First-principles data

When a H<sub>i</sub> center in Ba<sub>2</sub>VN<sub>3</sub> (space group Cmce) (in the growth that favours it most) is calculated with r2SCAN with HSE06 band edges, the formation energy with Fermi level at valence band top (charge +1) is -0.75 eV and the formation energy with Fermi level at valence band top (charge -1) is 3.07 eV.

When AgMn<sub>3</sub>Cr<sub>8</sub>S<sub>16</sub>(10-11) surface (space group R3m) (terminated by S (out of 3 S) over Cr, 3 S, S and Mn and, on the other side, terminated by 2 S (out of 3 S) over S and Ag) is calculated with r²SCAN, the mean surface energy is 0.84 J/m² and the mean tensile surface stress averaged over directions is 0.5 N/m.

We ran r2SCAN+rVV10 on amorphous As25S75 (remark: a learned potential made the glass) and found that its density is 2.62 g/cm³.

We ran r²SCAN on YbAsO4 (space group I41/amd) (+3% uniaxial strain along [001]) (remark: 4f levels left out) and found that its energy relative to the unstrained cell is 9.213 meV/atom and its uniaxial stress, positive in tension is 7.706 GPa.

We ran r²SCAN on Mg2Ga7 (space group P-31m) and found that its interband ε2 (0.5 eV) is 90, its interband ε2 (0.75 eV) is 85, its interband ε2 (1 eV) is 62, its interband ε2 (1.25 eV) is 51, its interband ε2 (1.5 eV) is 50 and its interband ε2 (2 eV) is 29.

When BaSn(PO<sub>4</sub>)<sub>2</sub> (space group C2/m) is calculated with r²SCAN, the bulk modulus is 68 GPa.

When Li<sub>2</sub>CuHgF<sub>6</sub> (space group P2<sub>1</sub>/c) is calculated with r2SCAN shifted to the HSE06 gap, the refractive index at long wavelengths is 1.57, the electronic permittivity is 2.47, the refractive index at 589 nm is 1.59, the birefringence at long wavelengths is 0.034, the birefringence at 589 nm is 0.036 and the Abbe number is 46.

We ran r²SCAN on YRhMoO<sub>6</sub> (space group Pna2<sub>1</sub>) and found that its theoretical band gap is 0.89 eV.